{"compound": "RbK2ReO4", "space_group": "#82", "method": "DFT (PBEsol)", "compression modulus [GPa]": 32}
{"compound": "MoPt3Ni3", "space_group": "#176", "method": "DFT (r2SCAN)", "formation enthalpy [eV per atom]": -0.1}